DFT results

Task: estimate the r2SCAN+U+rVV10 result for Ta2VF12 in P-1.
Answer: elastic constant C44 19.8 GPa, elastic constant C55 22.0 GPa, elastic constant C66 14.6 GPa, elastic constant C14 -5.0 GPa, elastic constant C15 -2.5 GPa and elastic constant C16 1.3 GPa

Q: What does r²SCAN give for β-zinc(II) oxalate?
A: The elastic constant C44 is 59.3 GPa, the elastic constant C55 is 33.2 GPa, the elastic constant C66 is 26.5 GPa, the elastic constant C15 is 25.4 GPa, the elastic constant C25 is 2.7 GPa and the elastic constant C35 is 5.4 GPa.

Task: estimate the r²SCAN result for parakeldyshite (Na2ZrSi2O7) in P-1.
Answer: elastic constant C44 44.1 GPa, elastic constant C55 44.9 GPa, elastic constant C66 61.5 GPa, elastic constant C14 -25.2 GPa, elastic constant C15 15.1 GPa and elastic constant C16 10.5 GPa

Q: What does r²SCAN give for BiSc4Se3 in Pmmm?
A: The elastic constant C44 is 28.8 GPa, the elastic constant C55 is 78.9 GPa and the elastic constant C66 is 25.7 GPa.

Task: estimate the r2SCAN+rVV10 result for Bi4SnS7 in Cm.
Answer: elastic constant C44 16.6 GPa, elastic constant C55 22.7 GPa, elastic constant C66 33.4 GPa, elastic constant C15 -12.8 GPa, elastic constant C25 -3.8 GPa and elastic constant C35 -5.4 GPa

Q: What does r²SCAN give for V3Se4 in C2/m?
A: The elastic constant C46 is 9.3 GPa.

Task: estimate the r2SCAN+rVV10 result for Bi3Se2S2 in C2/m.
Answer: elastic constant C44 8.1 GPa, elastic constant C55 17.8 GPa, elastic constant C66 4.0 GPa, elastic constant C15 2.3 GPa, elastic constant C25 7.7 GPa and elastic constant C35 9.9 GPa

Q: What does r²SCAN give for Sr4Zr4O11 in P1?
A: The elastic constant C11 is 238 GPa, the elastic constant C12 is 96.8 GPa, the elastic constant C13 is 93.7 GPa, the elastic constant C22 is 229 GPa, the elastic constant C23 is 79.6 GPa and the elastic constant C33 is 275 GPa.

Q: What does r²SCAN give for Zn3In2O6 in P21/m?
A: The elastic constant C46 is -5.7 GPa.

Task: estimate the r²SCAN result for PbCuAsO4 in P-1.
Answer: elastic constant C44 13.1 GPa, elastic constant C55 24.9 GPa, elastic constant C66 30.3 GPa, elastic constant C14 -2.9 GPa, elastic constant C15 13.2 GPa and elastic constant C16 -4.6 GPa

Q: What does r2SCAN+U+rVV10 give for C6H18N2O10Te2V2 in P21/c?
A: The elastic constant C44 is 11.9 GPa, the elastic constant C55 is 19.1 GPa, the elastic constant C66 is 21.1 GPa, the elastic constant C15 is -4.1 GPa, the elastic constant C25 is -0.1 GPa and the elastic constant C35 is -4.7 GPa.

Task: estimate the r2SCAN+rVV10 result for AgSn2SeS3 in R-3m.
Answer: elastic constant C11 92.6 GPa, elastic constant C12 58.7 GPa, elastic constant C13 38.4 GPa, elastic constant C44 9.6 GPa and elastic constant C14 7.8 GPa

Task: estimate the r²SCAN result for MgCu4Au5 in P4/mmm.
Answer: elastic constant C11 140 GPa, elastic constant C12 137 GPa, elastic constant C13 132 GPa, elastic constant C33 153 GPa, elastic constant C44 67.5 GPa and elastic constant C66 73.4 GPa

Q: What does r²SCAN give for Ni6Zn2N in P4/mmm?
A: The elastic constant C11 is 325 GPa, the elastic constant C12 is 136 GPa, the elastic constant C13 is 159 GPa, the elastic constant C33 is 242 GPa, the elastic constant C44 is 92.9 GPa and the elastic constant C66 is 67.9 GPa.

Task: estimate the r2SCAN+U result for FeScIn2O6 in R3.
Answer: elastic constant C11 319 GPa, elastic constant C12 161 GPa, elastic constant C13 122 GPa, elastic constant C33 247 GPa, elastic constant C44 75.8 GPa and elastic constant C14 9.2 GPa

Task: estimate the r2SCAN+rVV10 result for Sn3As2Te2S4 in R-3m.
Answer: elastic constant C11 99.8 GPa, elastic constant C12 26.4 GPa, elastic constant C13 27.2 GPa, elastic constant C33 51.9 GPa, elastic constant C44 26.0 GPa and elastic constant C14 -12.6 GPa

Task: estimate the r2SCAN+rVV10 result for C21H19N3O4 in P1.
Answer: elastic constant C45 -2.3 GPa, elastic constant C46 3.9 GPa and elastic constant C56 0.1 GPa

Q: What does r²SCAN give for erbium gallium garnet (Er3Ga5O12)?
A: The elastic constant C11 is 297 GPa, the elastic constant C12 is 125 GPa and the elastic constant C44 is 97.7 GPa.

Q: What does r²SCAN give for Sc2Cu3Ag in P4mm?
A: The elastic constant C11 is 135 GPa, the elastic constant C12 is 96.9 GPa, the elastic constant C13 is 83.8 GPa, the elastic constant C33 is 175 GPa, the elastic constant C44 is 46.2 GPa and the elastic constant C66 is 92.2 GPa.

Task: estimate the r²SCAN result for Na4UO5 in I4/m.
Answer: elastic constant C11 75.7 GPa, elastic constant C12 30.5 GPa, elastic constant C13 41.7 GPa, elastic constant C33 185 GPa, elastic constant C44 45.4 GPa and elastic constant C66 48.3 GPa

Task: estimate the r²SCAN result for CaAgAu3 in Cmcm (remark: elastically unstable).
Answer: elastic constant C44 -28.8 GPa, elastic constant C55 21.6 GPa and elastic constant C66 26.0 GPa

Task: estimate the r²SCAN result for NbNiCu in P-6m2.
Answer: elastic constant C11 316 GPa, elastic constant C12 178 GPa, elastic constant C13 114 GPa, elastic constant C33 350 GPa and elastic constant C44 50.6 GPa

Task: estimate the r²SCAN result for RbZnBe3F9 in P-6c2.
Answer: elastic constant C11 85.4 GPa, elastic constant C12 35.7 GPa, elastic constant C13 38.8 GPa, elastic constant C33 83.6 GPa and elastic constant C44 23.2 GPa

Q: What does r²SCAN give for Ge7Si9 in P1?
A: The elastic constant C45 is 0.0 GPa, the elastic constant C46 is 0.0 GPa and the elastic constant C56 is 0.1 GPa.

Q: What does r²SCAN give for SrSc4O6 in Cmcm?
A: The elastic constant C44 is 67.2 GPa, the elastic constant C55 is 81.5 GPa and the elastic constant C66 is 114 GPa.

Q: What does r²SCAN give for lanthanum(III) fluoride in P63/mmc?
A: The elastic constant C11 is 177 GPa, the elastic constant C12 is 125 GPa, the elastic constant C13 is 60.3 GPa, the elastic constant C33 is 250 GPa and the elastic constant C44 is 26.6 GPa.

Task: estimate the r²SCAN result for Rb3Ca2BiO6 in C2/m.
Answer: elastic constant C44 28.8 GPa, elastic constant C55 31.8 GPa, elastic constant C66 49.1 GPa, elastic constant C15 -4.8 GPa, elastic constant C25 5.3 GPa and elastic constant C35 0.7 GPa

Task: estimate the r2SCAN+rVV10 result for NiPt5Se12 in C2/m.
Answer: elastic constant C44 14.4 GPa, elastic constant C55 14.2 GPa, elastic constant C66 51.2 GPa, elastic constant C15 6.1 GPa, elastic constant C25 -6.0 GPa and elastic constant C35 0.3 GPa

Task: estimate the r²SCAN result for LaRh2P in Cmmm.
Answer: elastic constant C11 231 GPa, elastic constant C12 120 GPa, elastic constant C13 103 GPa, elastic constant C22 253 GPa, elastic constant C23 98.1 GPa and elastic constant C33 210 GPa

Q: What does r²SCAN give for bismuth scandium oxide in R3c?
A: The elastic constant C11 is 183 GPa, the elastic constant C12 is 87.5 GPa, the elastic constant C13 is 31.8 GPa, the elastic constant C33 is 125 GPa, the elastic constant C44 is 38.3 GPa and the elastic constant C14 is 18.8 GPa.

Task: estimate the r2SCAN+rVV10 result for C14H18N4O4S2 in P-1.
Answer: elastic constant C24 4.8 GPa, elastic constant C25 -4.3 GPa, elastic constant C26 1.1 GPa, elastic constant C34 1.7 GPa, elastic constant C35 0.9 GPa and elastic constant C36 -2.4 GPa

Q: What does r2SCAN+rVV10 give for BaLa4Te5 in C2/m?
A: The elastic constant C44 is 21.7 GPa, the elastic constant C55 is 34.8 GPa, the elastic constant C66 is 54.0 GPa, the elastic constant C15 is -9.4 GPa, the elastic constant C25 is -19.3 GPa and the elastic constant C35 is 26.8 GPa.